DFT results

Calculations on Rb$_2$CuCl$_2$F$_4$ in I4/mmm, #139 with DFT (r2SCAN) yield a m$_e$* (∥ ab) of 22 m₀ and a conduction-band effective mass along c of 0.31 m₀.

With r2SCAN+rVV10, we obtain for CsLi$_2$(NH$_2$)$_3$ in Cmcm, #63 a conduction-band effective mass along c of 0.44 m₀, an electron m* (∥ a) of 0.45 m₀ and an electron effective mass along b of 0.58 m₀.

Calculations on Na2Cu2PuS4 in C2/m with DFT (r2SCAN) yield an effective mass of electrons at an angle of 3° to the crystallographic a axis of 3.1 m₀, an electron effective mass along b of 18 m₀ and a conduction-band effective mass at 3° from the normal to the (001) plane of 32 m₀.

Calculations on Tl5UTe5 in P-1, no. 2 with r2SCAN+rVV10 yield an effective mass of electrons at an angle of 3° to the crystallographic a axis of 1.4 m₀, an effective mass of electrons (22° from the normal to the a–c plane) of 3.0 m₀ and a m$_e$* (⊥ ab) of 31 m₀.

Calculations on Ac$_2$UAs$_2$N$_2$ in C2/m, #12 with DFT (r2SCAN) yield an effective electron mass at 10° to the a* axis of 0.93 m₀, an electron effective mass along b of 2.2 m₀ and an electron effective mass at 10° from the c axis of 2.7 m₀.

Calculations on K$_3$NpO$_4$ in P2/c, #13 with DFT (r2SCAN) yield an electron effective mass at 2° from the c axis of 14 m₀.

With DFT (r2SCAN), we obtain for SnB2O3F2 in P31m a m$_e$* (∥ ab) of 1.3 m₀ and a conduction-band effective mass along c of 1.1 m₀.

Calculations on BaLaAlSe$_4$ in P2$_1$/m, #11 with r2SCAN+rVV10 yield an electron effective mass at 8° from [10−1] of 0.51 m₀, an electron effective mass along b of 0.65 m₀ and an electron effective mass at 22° from [101] of 0.84 m₀.

With DFT (r2SCAN), we obtain for Ca9Fe2N8 in C2/m an electron effective mass at 10° from [10−1] of 2.7 m₀, a conduction-band effective mass at 28° from the normal to the (001) plane of 5.0 m₀ and an electron effective mass along b of 11 m₀.

With DFT (r2SCAN), we obtain for CaSiO$_3$ (calcium metasilicate) in P2$_1$/m, #11 an effective mass of electrons at an angle of 10° to the crystallographic a axis of 0.48 m₀, an electron effective mass along b of 0.49 m₀ and a conduction-band effective mass at 10° from the normal to the (001) plane of 0.54 m₀.

With r2SCAN+rVV10, we obtain for RbKGeBr$_4$ in I4mm, #107 a m$_e$* (∥ ab) of 0.16 m₀ and a conduction-band effective mass along c of 9.0 m₀.

Calculations on In$_2$F$_3$ in P-1, #2 with DFT (r2SCAN) yield an effective mass of electrons (14° from the normal to the a–c plane) of 0.11 m₀, an electron effective mass at 18° from [101] of 0.61 m₀ and an effective mass of electrons at an angle of 9° to the crystallographic a axis of 0.82 m₀.